Calculated properties

LAK run on cubic Ba₂OsGaO₆ (Fm3̄m) (remark: not the ground state; doubtful: a missing or small moment may come from starting with too little spin, or none) finished: cell volume V = 527.8 Å³, number of atoms in the cell = 40
r²SCAN run on cubic Au₂AgSn (Fm3̄m) finished: volume of the conventional unit cell = 309.0 Å³, number of atoms in the cell = 16, volume per atom = 19.31 Å³
HSEsol run on scheelite-type EuWO₄ finished: unit cell volume = 339.1 Å³, number of formula units Z = 4, volume per atom = 14.13 Å³
GGA-PBEsol run on monoclinic CoPtPdNi (Pm) finished: volume of the conventional unit cell = 102.1 Å³, number of formula units Z = 2
r²SCAN run on tetragonal Zr₂CoNiSb₂ (I4̄2d) finished: unit-cell volume = 451.7 Å³, number of atoms in the cell = 24
r²SCAN run on hexagonal Al₅C₃N (P6₃mc) finished: cell volume = 203.2 Å³, number of atoms in the cell = 18
r²SCAN run on PdHgCd2 (Fm-3m) finished: cell volume = 302.9 Å³, number of atoms in the cell = 16
GGA-PBEsol run on hexagonal Ca₂AgAuAs₂ (P6̄m2) finished: unit-cell volume = 130.5 Å³, number of atoms in the cell = 6
GGA-PBEsol run on monoclinic SnGePb₃Si₃ (Cm) finished: unit-cell volume = 465.9 Å³, number of formula units Z = 2, volume per atom = 29.12 Å³
r²SCAN run on Heusler LiIrGa₂ finished: unit cell volume = 219.0 Å³, number of formula units Z = 4
GGA-PBEsol run on monoclinic Ga₂AsSb (Cm) finished: unit cell volume = 164.9 Å³, number of formula units Z = 2
SevenNet-l3i5 (machine-learned potential) run on ZrMoN2 (P-6m2) finished: unit-cell volume (Z = 1) = 45.33 Å³
r²SCAN run on cubic La₃Tl (Pm3̄m) finished: cell volume V = 130.9 Å³, number of formula units Z = 1
TPSS run on hexagonal Zr₃In (P6₃/mmc) finished: unit cell volume = 177.0 Å³, number of formula units Z = 2
rev-vdW-DF2 run on tetragonal Ca₂LaInN (P4/mmm) finished: unit cell volume = 125.2 Å³, number of atoms in the cell = 5
r²SCAN run on tetragonal TiCuAl₄ (P4/nmm) finished: cell volume = 176.5 Å³, number of atoms in the cell = 12, volume per atom = 14.71 Å³
GGA-PBEsol run on AgTeSe (P-3m1) finished: unit-cell volume = 137.5 Å³, number of formula units Z = 2
r²SCAN run on orthorhombic YRhGe₂ (Immm) finished: conventional cell volume = 601.9 Å³, number of atoms in the cell = 32, volume per atom = 18.81 Å³
PET-OMAD-S+D3(BJ) (machine-learned potential) run on FeOCl-type ZrNBr finished: volume of the unit cell (6 atoms) = 120.6 Å³
PET-OMat-S (machine-learned potential) run on monoclinic CaBe₂AsP (C2/m) finished: volume of the conventional unit cell = 339.4 Å³, number of formula units Z = 4, volume per atom = 16.97 Å³
SevenNet-l3i5 (machine-learned potential) run on monoclinic Sc₂InGa₃N₆ (Pm) finished: unit cell volume = 131.2 Å³, number of formula units Z = 1
rev-vdW-DF2 run on orthorhombic ZrO₅ (Cmcm) finished: cell volume V (Z = 4) = 322.6 Å³, volume per atom = 13.44 Å³
LDA run on rhombohedral PbSnCTe (R3m) finished: conventional cell volume (hexagonal axes, Z = 3) = 341.0 Å³
r²SCAN run on hexagonal Cs₆SrS₄ (P6₃mc) finished: volume of the unit cell = 918.7 Å³, number of atoms in the cell = 22